DFT results

- ordered Mg₀.₂₅Cd₀.₂₅Hg₀.₅Te in No. 25: PET-MAD-S 1.6 (machine-learned potential) conventional cell volume 279.7 Å³, number of atoms in the cell 8